Simulation summary

Formula	Theory	Remark	Harmonic heat capacity (500 K) [J/(g K)]	Harmonic heat capacity (600 K) [J/(g K)]
amorphous Te0.31Ge0.29Si0.24Se0.16	r2SCAN+rVV10	a learned potential made the glass	0.302	0.305
amorphous Si0.63Zn0.25Al0.12Ox	r2SCAN+rVV10	a learned potential made the glass	0.845	0.894